With WC, we obtain for In3AlSb4 [Amm2] (remark: doubtful: it includes the strain energy of another functional's geometry) a ΔE relative to the I-42m configuration of 6.312 meV/atom.
Calculations on MgAgZn2Se4 [C2] with optPBE-vdW (remark: doubtful: it includes the strain energy of another functional's geometry) yield a ΔE relative to the I-42m configuration of -1.530 meV/atom.
Calculations on MgAg2GeSe4 [C2] with BEEF-vdW (remark: doubtful: it includes the strain energy of another functional's geometry) yield a ΔE relative to the I-42m configuration of -20.34 meV/atom.